DFT results

Within DFT-r2SCAN, tetragonal Ru₂Sn₃ is found to have a total magnetic moment of 0.00 μB/formula unit.
Within r2SCAN+U, FeAlO3 [C2/m] is found to have a total magnetic moment of 0.00 μB/formula unit.
Co₂WAl₂ [I4/mmm] was studied in PBEsol+SOC (remark: another spin order may be lower), where its total magnetic moment equals 1.54 μB/formula unit.
Within r2SCAN+U, ZnWF₆ [R3̄] is found to have a total magnetic moment of 2.0 μB/formula unit.
Cu2Al2O5 [R-3m] was studied in DFT-r2SCAN (remark: the magnetic order is undecided), where its total magnetic moment equals 2.00 μB/formula unit.
Within DFT-HSE06, Na₂ScMnSe₄ [P2/m] is found to have a total magnetic moment of 4.0 μB/formula unit.
neodymium oxycyanamide (Nd₂O₂(CN₂)) [P6₃/mmc] was studied in DFT-r2SCAN (remark: 4f moments left out), where its total magnetic moment equals 0.00 μB/formula unit.
Within r2SCAN+D4, Se6Br3Cl [P1] is found to have a total magnetic moment of 0.00 μB/formula unit.